First-principles data

HSE06 + SOC predicts that electrons in C4H7ClN2Na2O4S [Imma] has a thermoelectric power at 900 K and a carrier density of 1e+18 cm⁻³ of -709 uV/K, a thermoelectric power at 900 K and a carrier density of 1e+19 cm⁻³ of -511 uV/K, a thermoelectric power at 900 K and a carrier density of 1e+20 cm⁻³ of -312 uV/K and a thermoelectric power at 900 K and a carrier density of 1e+21 cm⁻³ of -114 uV/K.
HSE06 + SOC predicts that holes in Ba2CaUO6 [P21/c] has a thermoelectric power at 900 K and a carrier density of 1e+18 cm⁻³ of 815 uV/K, a thermoelectric power at 900 K and a carrier density of 1e+19 cm⁻³ of 616 uV/K, a thermoelectric power at 900 K and a carrier density of 1e+20 cm⁻³ of 418 uV/K and a thermoelectric power at 900 K and a carrier density of 1e+21 cm⁻³ of 217 uV/K.
r2SCAN + SOC gives electrons in PrCoAl4 [Pmma] (remark: The undoped crystal's own electrons and holes change the coefficient by 10 μV/K or more up to 10²¹ per cm³ at 300 K, up to 10²¹ at 600 K and up to 10²¹ at 900 K, and the second set's often at heavier doping and lower temperature too. Those values hang on the overlap, and on giving electrons and holes the same relaxation time. In the DFT code and without spin-orbit coupling, HSE06 gives these bands no gap) a thermoelectric power at 900 K and a carrier density of 1e+18 cm⁻³ of -6 uV/K, a thermoelectric power at 900 K and a carrier density of 1e+19 cm⁻³ of -7 uV/K, a thermoelectric power at 900 K and a carrier density of 1e+20 cm⁻³ of -8 uV/K and a thermoelectric power at 900 K and a carrier density of 1e+21 cm⁻³ of -23 uV/K.
r2SCAN + SOC gives hole carriers in tetragonal Ba<sub>3</sub>Tb<sub>2</sub>O<sub>5</sub>Cl<sub>2</sub> [I4/mmm] a thermoelectric power at 900 K and a carrier density of 1e+18 cm⁻³ of 746 uV/K, a thermoelectric power at 900 K and a carrier density of 1e+19 cm⁻³ of 548 uV/K, a thermoelectric power at 900 K and a carrier density of 1e+20 cm⁻³ of 353 uV/K and a thermoelectric power at 900 K and a carrier density of 1e+21 cm⁻³ of 183 uV/K.
r2SCAN + SOC gives n-type conduction in monoclinic AgHfVO<sub>5</sub> (silver hafnium vanadium oxide) [C2/c] a thermoelectric power at 900 K and a carrier density of 1e+18 cm⁻³ of -762 uV/K, a thermoelectric power at 900 K and a carrier density of 1e+19 cm⁻³ of -564 uV/K, a thermoelectric power at 900 K and a carrier density of 1e+20 cm⁻³ of -367 uV/K and a thermoelectric power at 900 K and a carrier density of 1e+21 cm⁻³ of -179 uV/K.
r2SCAN + SOC predicts that holes in IrAsS4 [C2/m] (remark: The undoped crystal's own electrons and holes change the coefficient by 10 μV/K or more up to 10¹⁹ per cm³ at 600 K and up to 10²⁰ at 900 K, and the second set's often at heavier doping and lower temperature too. Those values, of which some even have their sign reversed, hang on the gap, and on giving electrons and holes the same relaxation time. r2SCAN usually makes a gap too narrow. HSE06 gives these bands a gap of 0.91 eV) has a thermoelectric power at 900 K and a carrier density of 1e+18 cm⁻³ of -97 uV/K, a thermoelectric power at 900 K and a carrier density of 1e+19 cm⁻³ of -21 uV/K, a thermoelectric power at 900 K and a carrier density of 1e+20 cm⁻³ of 326 uV/K and a thermoelectric power at 900 K and a carrier density of 1e+21 cm⁻³ of 197 uV/K.
HSE06 + SOC gives n-type conduction in trigonal GaSnSbO<sub>6</sub> [P-31c] a thermoelectric power at 900 K and a carrier density of 1e+18 cm⁻³ of -447 uV/K, a thermoelectric power at 900 K and a carrier density of 1e+19 cm⁻³ of -254 uV/K and a thermoelectric power at 900 K and a carrier density of 1e+20 cm⁻³ of -94 uV/K.
r2SCAN + SOC gives n-type conduction in triclinic Ag<sub>2</sub>Cr<sub>2</sub>O<sub>7</sub> (silver chromium oxide) [P-1] (remark: The undoped crystal's own electrons and holes change the coefficient by 10 μV/K or more up to 10¹⁸ per cm³ at 900 K, and the second set's often at heavier doping and lower temperature too. Those values hang on the gap, and on giving electrons and holes the same relaxation time. r2SCAN usually makes a gap too narrow. HSE06 gives these bands a gap of 2.42 eV; The electrons are so heavy that they may hop rather than move in bands, which the calculation assumes) a thermoelectric power at 900 K and a carrier density of 1e+18 cm⁻³ of -707 uV/K, a thermoelectric power at 900 K and a carrier density of 1e+19 cm⁻³ of -620 uV/K, a thermoelectric power at 900 K and a carrier density of 1e+20 cm⁻³ of -423 uV/K and a thermoelectric power at 900 K and a carrier density of 1e+21 cm⁻³ of -224 uV/K.
HSE06 + SOC predicts that hole carriers in tetragonal In<sub>2</sub>GeTe<sub>4</sub> [I-42m] has a thermoelectric power at 900 K and a carrier density of 1e+18 cm⁻³ of -66 uV/K, a thermoelectric power at 900 K and a carrier density of 1e+19 cm⁻³ of 13 uV/K, a thermoelectric power at 900 K and a carrier density of 1e+20 cm⁻³ of 242 uV/K and a thermoelectric power at 900 K and a carrier density of 1e+21 cm⁻³ of 92 uV/K.
r2SCAN + SOC gives holes in K4P3 [Cmcm] (remark: The undoped crystal's own electrons and holes change the coefficient by 10 μV/K or more up to 10²¹ per cm³ at 300 K, up to 10²¹ at 600 K and up to 10²¹ at 900 K, and the second set's often at heavier doping and lower temperature too. Those values, of which some even have their sign reversed, hang on the overlap, and on giving electrons and holes the same relaxation time. r2SCAN can close a real gap. HSE06 gives these bands no gap) a thermoelectric power at 900 K and a carrier density of 1e+18 cm⁻³ of 3 uV/K and a thermoelectric power at 900 K and a carrier density of 1e+19 cm⁻³ of 3 uV/K.
r2SCAN + SOC gives hole carriers in hexagonal SnNb<sub>3</sub>S<sub>6</sub> (tin niobium sulfide) [P6<sub>3</sub>22] (remark: The undoped crystal's own electrons and holes change the coefficient by 10 μV/K or more up to 10²¹ per cm³ at 300 K, up to 10²¹ at 600 K and up to 10²¹ at 900 K, and the second set's often at heavier doping and lower temperature too. Those values hang on the overlap, and on giving electrons and holes the same relaxation time. r2SCAN can close a real gap. HSE06 gives these bands no gap) a thermoelectric power at 900 K and a carrier density of 1e+18 cm⁻³ of 39 uV/K, a thermoelectric power at 900 K and a carrier density of 1e+19 cm⁻³ of 39 uV/K, a thermoelectric power at 900 K and a carrier density of 1e+20 cm⁻³ of 38 uV/K and a thermoelectric power at 900 K and a carrier density of 1e+21 cm⁻³ of 31 uV/K.
HSE06 + SOC predicts that n-type conduction in orthorhombic La<sub>2</sub>SnS<sub>5</sub> (lanthanum tin sulfide) [Pbam] has a thermoelectric power at 900 K and a carrier density of 1e+18 cm⁻³ of -260 uV/K, a thermoelectric power at 900 K and a carrier density of 1e+19 cm⁻³ of -269 uV/K and a thermoelectric power at 900 K and a carrier density of 1e+20 cm⁻³ of -122 uV/K.
r2SCAN + SOC gives hole carriers in rhombohedral CuAsO<sub>3</sub> [R-3] (remark: The undoped crystal's own electrons and holes change the coefficient by 10 μV/K or more up to 10²¹ per cm³ at 300 K, up to 10²¹ at 600 K and up to 10²¹ at 900 K, and the second set's often at heavier doping and lower temperature too. Those values, of which some even have their sign reversed, hang on the overlap, and on giving electrons and holes the same relaxation time. r2SCAN can close a real gap. HSE06 gives these bands a gap of 0.80 eV; The holes are so heavy that they may hop rather than move in bands, which the calculation assumes) a thermoelectric power at 900 K and a carrier density of 1e+18 cm⁻³ of -66 uV/K, a thermoelectric power at 900 K and a carrier density of 1e+19 cm⁻³ of -66 uV/K, a thermoelectric power at 900 K and a carrier density of 1e+20 cm⁻³ of -67 uV/K and a thermoelectric power at 900 K and a carrier density of 1e+21 cm⁻³ of -66 uV/K.
HSE06 + SOC predicts that n-type conduction in monoclinic LaNbO<sub>4</sub> (lanthanum niobium oxide) [P2/c] has a thermoelectric power at 900 K and a carrier density of 1e+18 cm⁻³ of -765 uV/K, a thermoelectric power at 900 K and a carrier density of 1e+19 cm⁻³ of -567 uV/K, a thermoelectric power at 900 K and a carrier density of 1e+20 cm⁻³ of -370 uV/K and a thermoelectric power at 900 K and a carrier density of 1e+21 cm⁻³ of -180 uV/K.
HSE06 + SOC gives n-type conduction in beta-NaFeO2-type LiGaS<sub>2</sub> a thermoelectric power at 900 K and a carrier density of 1e+18 cm⁻³ of -633 uV/K, a thermoelectric power at 900 K and a carrier density of 1e+19 cm⁻³ of -438 uV/K, a thermoelectric power at 900 K and a carrier density of 1e+20 cm⁻³ of -268 uV/K and a thermoelectric power at 900 K and a carrier density of 1e+21 cm⁻³ of -145 uV/K.
r2SCAN + SOC gives electrons in HfTiSe4 [P2/m] (remark: The undoped crystal's own electrons and holes change the coefficient by 10 μV/K or more up to 10²⁰ per cm³ at 300 K, up to 10²⁰ at 600 K and up to 10²¹ at 900 K, and the second set's often at heavier doping and lower temperature too. Those values, of which some even have their sign reversed, hang on the overlap, and on giving electrons and holes the same relaxation time. r2SCAN can close a real gap. HSE06 gives these bands a gap of 0.27 eV) a thermoelectric power at 900 K and a carrier density of 1e+18 cm⁻³ of 15 uV/K, a thermoelectric power at 900 K and a carrier density of 1e+19 cm⁻³ of 12 uV/K, a thermoelectric power at 900 K and a carrier density of 1e+20 cm⁻³ of -24 uV/K and a thermoelectric power at 900 K and a carrier density of 1e+21 cm⁻³ of -136 uV/K.